Simulation summary

When Fe5CoB2 in Amm2 is calculated with DFT (r2SCAN), the largest atomic moment is 3.01 μB, the magnetisation is 2.14 T, the size of the spin polarisation at Fermi level is 2 % and the lead of parallel spins over the best other order is 18 meV per magnetic atom. We ran DFT-PBEsol on BePt4Pd6Co4 in I4/mmm, No. 139 (remark: the magnetic order is undecided) and found that its largest atomic moment is 1.88 μB, its magnetisation is 0.52 T and its size of the spin polarisation at Fermi level is 31 %. When Ti3MgLa4O12 in P-1, No. 2 is calculated with DFT (r2SCAN), the largest atomic moment is 0.55 μB, the magnetisation is 0.09 T, the size of the spin polarisation at Fermi level is 100 % and the lead of parallel spins over the best other order is 8 meV per magnetic atom. When RbTiCdAs2 in Pbcm is calculated with DFT (r2SCAN) (remark: the magnetic order is undecided), the largest atomic moment is 0.85 μB, the magnetisation is 0.09 T, the size of the spin polarisation at Fermi level is 91 % and the lead of parallel spins over the best other order is 0.0 meV per magnetic atom. When beta-Cr2P2O7 is calculated with r²SCAN+U, the largest atomic moment is 3.12 μB, the magnetisation is 0.00 T and the lead of parallel spins over the best other order is -7 meV per magnetic atom. We ran DFT (r2SCAN) on Tc2Ti2SrBa3O12 in Pn-3m, No. 224 and found that its largest atomic moment is 1.56 μB, its magnetisation is 0.00 T and its lead of parallel spins over the best other order is -110 meV per magnetic atom. We ran hybrid DFT (HSE06) on RuBiO4 in P1, No. 1 and found that its largest atomic moment is 1.41 μB, its magnetisation is 0.00 T and its lead of parallel spins over the best other order is -176 meV per magnetic atom. We ran DFT (r2SCAN) on Mo3HfO6 in P2/m, No. 10 (remark: the magnetic order is undecided) and found that its largest atomic moment is 0.27 μB and its size of the spin polarisation at Fermi level is 47 %.